Be1 Cd1 P4 Si1 Sn1 [I-4]
functional: PET-OMat-S+D3(BJ) (machine-learned potential)
unit cell volume: 324.6 Å³
number of atoms in the cell: 16

ordered Ge0.25Si0.75O2 [C2]
functional: r2SCAN meta-GGA
unit cell volume (24 atoms): 343.8 Å³

Ge3 Rh2 Te3 [Cc]
functional: r²SCAN+rVV10
unit cell volume (Z = 4): 702.7 Å³
volume per atom: 21.96 Å³

Ba1 Bi1 Cl1 Sr1 [Cm]
functional: DFT (PBEsol)
unit cell volume: 291.9 Å³
number of atoms in the cell: 8
volume per atom: 36.49 Å³

B2 Fe1 Pt3 [Fmm2]
functional: DFT (PBE)
unit cell volume (24 atoms): 283.8 Å³

SrZn3Ga [I4mm]
functional: PET-OMAD-S (machine-learned potential)
unit cell volume (10 atoms): 195.6 Å³
volume per atom: 19.56 Å³

Ba2ScBiO6 [Fm-3m]
functional: rMS-RPBEl
unit cell volume: 610.9 Å³
number of atoms in the cell: 40
volume per atom: 15.27 Å³

stibioclaudetite (SbAsO3) [P2_1/c]
functional: HSE06+D3
unit cell volume: 319.4 Å³
number of formula units Z: 4

rubidium tetrachlorocuprate (Rb2CuCl4) [Cmce]
functional: r2SCAN meta-GGA
unit cell volume: 800.2 Å³
number of atoms in the cell: 28

Br6 Sb1 Y1 [R3]
functional: HSE06+D3
unit cell volume (hexagonal axes, 24 atoms): 787.0 Å³
volume per atom: 32.79 Å³

In1 Ni4 Sc1 [Cmmm]
functional: MACE-MPA-0 (machine-learned potential)
unit cell volume (12 atoms): 175.5 Å³
volume per atom: 14.63 Å³

Mg5 P2 Si1 [C2/c]
functional: r2SCAN meta-GGA
unit cell volume: 2772 Å³
number of formula units Z: 16

O1 P1 Pt1 Y1 [P4/nmm]
functional: DFT (PBEsol)
unit cell volume (Z = 2): 125.5 Å³

In2Ga2AlN5 [C2221]
functional: CHGNet 0.3.0+D3(BJ) (machine-learned potential)
unit cell volume: 511.2 Å³
number of atoms in the cell: 40

La2 Pd1 S5 [Pnma]
functional: r²SCAN+rVV10
unit cell volume: 716.2 Å³
number of atoms in the cell: 32

zinc-blende gallium bismuthide
functional: AM05
unit cell volume (8 atoms): 256.2 Å³

Al2 Ga2 La1 [Fmmm]
functional: DFT (PBEsol)
unit cell volume: 396.7 Å³
number of atoms in the cell: 20

As2 Au1 Mn1 Sr1 [I-4m2]
functional: DFT (PBEsol)
unit cell volume: 210.3 Å³
number of atoms in the cell: 10

beta-tin tungstate
functional: r2SCAN meta-GGA
unit cell volume (24 atoms): 398.6 Å³

As15 In16 Si1 [I-43m]
functional: r²SCAN+rVV10
unit cell volume (Z = 2): 1796 Å³
volume per atom: 28.07 Å³

chalcopyrite CuGaSe2 [I-42d]
functional: r²SCAN+D3(BJ)
unit cell volume (Z = 4): 343.2 Å³

Al1 As2 B1 [P-4m2]
functional: r²SCAN+D3(BJ)-ATM
unit cell volume (Z = 2): 142.9 Å³
volume per atom: 17.86 Å³

V3GeC [Cmcm]
functional: r2SCAN meta-GGA
unit cell volume: 237.8 Å³
number of formula units Z: 4
volume per atom: 11.89 Å³

K1 Rb1 S5 [Cm]
functional: DFT (PBEsol)
unit cell volume (Z = 2): 421.5 Å³
volume per atom: 30.11 Å³

Bi1 La2 Te2 Y1 [Imm2]
functional: DFT (PBEsol)
unit cell volume: 383.7 Å³
number of atoms in the cell: 12

MAX-phase Ta2GaC
functional: revTPSS
unit cell volume: 112.1 Å³
number of formula units Z: 2

Cd1 Ti1 [R-3m]
functional: r2SCAN meta-GGA
unit cell volume (hexagonal axes): 112.9 Å³
number of formula units Z: 3

Al2 Hf1 O6 Pb1 [Imm2]
functional: DFT (PBEsol)
unit cell volume: 208.6 Å³
number of atoms in the cell: 20

Ge1 O8 Pd3 [R-3m]
functional: r2SCAN meta-GGA
unit cell volume (hexagonal axes): 449.6 Å³
number of atoms in the cell: 36

CuSbAsO6 [C2/c]
functional: r2SCAN meta-GGA
unit cell volume: 390.6 Å³
number of atoms in the cell: 36

Cr1 Li2 O3 [C2/c]
functional: r²SCAN+U
unit cell volume (Z = 4): 195.6 Å³

Al1 Ru1 Ti1 [I4mm]
functional: MACE-MPA-0 (machine-learned potential)
unit cell volume: 89.08 Å³
number of atoms in the cell: 6